Simulation summary

Sr₂Sc₄As₃O₂ in I4/mmm / r2SCAN / permittivity at 633 nm (ε1): 3.1 / permittivity at 633 nm (ε2): 2.7
LaYbSn in I4/mmm / r2SCAN / permittivity at 633 nm (ε1): 0.66 / permittivity at 633 nm (ε2): 18
CaAg₄Ga in F-43m / r2SCAN / permittivity at 633 nm (ε1): -16 / permittivity at 633 nm (ε2): 22
Ca₂Rh₂Sn in P4/mbm / r2SCAN / permittivity at 633 nm (ε1): 4.0 / permittivity at 633 nm (ε2): 15
Pd₆InAl in P4/mmm / r2SCAN / permittivity at 633 nm (ε1): -5.8 / permittivity at 633 nm (ε2): 33
CaLaMgZn in P4mm / r2SCAN / permittivity at 633 nm (ε1): -7.6 / permittivity at 633 nm (ε2): 17
Ag₂PSe₅ in P1 / r2SCAN+rVV10 / permittivity at 633 nm (ε1): 9.5 / permittivity at 633 nm (ε2): 4.0
RuIrZnGa in F-43m / r2SCAN / permittivity at 633 nm (ε1): -1.2 / permittivity at 633 nm (ε2): 5.9